Calculated properties

- Zn₂SnO₄ (101) [Imma] [spinel (111)]/SiC (111)A [F4̄3m], lattice match 4: r²SCAN+rVV10 work of separation per unit area 5.15 J/m2, shortest interfacial contact distance 1.71 Å
- YRh₂ (111) [Fd3̄m]/WS₂ (0001) [P6₃/mmc]: r²SCAN+rVV10 (remark: this method failed a lab check: work of separation) work of separation per unit area 1.82 J/m2
- PtGe (101) [Pnma]/Cu₃Sn (021) [Pmmn]: r²SCAN+rVV10 work of separation per unit area 2.27 J/m2, shortest interfacial contact distance 2.38 Å, work function of PtGe minus that of Cu₃Sn 0.46 eV
- AgMg(110) on TiSi(110) (FeB structure): r²SCAN+rVV10 interface separation energy 1.72 J/m2, work of adhesion (limited to the metal's work of cohesion) 1.72 J/m2, wetting angle 55 degrees, interfacial distance 1.83 Å
- Pt (001)/corundum-structured In₂O₃ (0001): r²SCAN+rVV10 (remark: this method failed a lab check: a work of adhesion's change between two substrates) interface separation energy 1.86 J/m2, work of adhesion (limited to the metal's work of cohesion) 1.86 J/m2, wetting angle 105 degrees
- Ga (100) [Cmce]/Bi (0001) [R3̄m]: r²SCAN+rVV10 work of separation per unit area 0.64 J/m2, shortest interfacial contact distance 3.12 Å, work function of Ga minus that of Bi 0.43 eV
- P21/m TiS3(001) on F-43m AlAs(110): r²SCAN+rVV10 work of separation per unit area 0.227 J/m2, shortest interfacial contact distance 2.58 Å, interface dipole potential step ΔV -0.527 eV
- GeS (100) [Pnma]/AlSb (110) [F4̄3m]: r²SCAN+rVV10 work of separation per unit area 0.312 J/m2, shortest interfacial contact distance 2.32 Å, interface dipole potential step ΔV -0.733 eV
- AlGaAs₂ (001) [P4̄m2] [zincblende (100)]/BaHfN₂ (001) [P4/nmm]: r²SCAN+rVV10 work of separation per unit area 1.35 J/m2, shortest interfacial contact distance 1.93 Å
- In₂Si₂O₇ (010) [C2/m]/Sr₄P₂O (001) [I4/mmm]: r²SCAN+rVV10 work of separation per unit area 2.18 J/m2, shortest interfacial contact distance 2.38 Å, interface dipole potential step ΔV 0.667 eV
- P-6m2 InSe(0001) on P42/nmc HfO2(101): r²SCAN+rVV10 work of separation per unit area 0.29 J/m2, shortest interfacial contact distance 3.11 Å, interface dipole potential step ΔV -0.16 eV
- WC (101̄0) [P6̄m2]/Ca₃PN (110) [Pm3̄m]: r²SCAN+rVV10 (remark: this method failed a lab check: work of separation) work of separation per unit area 1.41 J/m2
- ZrTe₃ (001) [P2₁/m]/SrMg₂Sb₂ (0001) [P3̄m1]: r²SCAN+rVV10 (remark: this method failed a lab check: work of separation) work of separation per unit area 0.562 J/m2
- Fm-3m NaF(100) on I4/mmm SrO2(001): r²SCAN+rVV10 work of separation per unit area 0.332 J/m2, shortest interfacial contact distance 2.63 Å, interface dipole potential step ΔV -0.442 eV
- Ba (110)/B-terminated ScB₂ (112̄1): r²SCAN+rVV10 interface separation energy 2.39 J/m2, work of adhesion (limited to the metal's work of cohesion) 0.80 J/m2, wetting angle 0 degrees, interfacial distance 1.86 Å
- Os (0001)/Mo₂C (111): r²SCAN+rVV10 interface separation energy 4.20 J/m2, work of adhesion (limited to the metal's work of cohesion) 4.20 J/m2, wetting angle 81.2 degrees, interfacial distance 1.76 Å